Calculations on hexagonal Y$_3$Mg$_3$Pt$_2$Ag (P-62m) with r²SCAN yield a L* (CIELAB colour) of 82, a CIELAB red-green coordinate a* of -3, a CIELAB yellow-blue coordinate b* of 7 and a CIELAB chroma C* of 7.

With r2SCAN+rVV10 with HSE06 band edges, we obtain for a Re atom occupying a W lattice site in 2H-tungsten diselenide (in the growth that favours it most) a defect formation energy ΔH$_D$,q (q = +1, E$_F$ = E$_V$) of -0.01 eV, a defect formation energy ΔH$_D$,q (q = 0, E$_F$ = E$_V$) of 1.06 eV and a defect formation energy ΔH$_D$,q (q = -1, E$_F$ = E$_V$) of 2.45 eV.

Calculations on a Pb atom occupying an In lattice site in trigonal In$_2$Ga$_4$As$_3$Sb$_3$ (P31m) (1 in 6) with LDA (remark: doubtful) yield a total spin magnetic moment of the cell of 0.292 μB and a highest spin moment of any atom of 0.051 μB.

Calculations on cubic Mo$_6$AlSi (Pm-3) with RPBE (remark: −1.92 eV and −1.72 eV on other faces) yield a DFT-RPBE CO adsorption energy of -1.93 eV.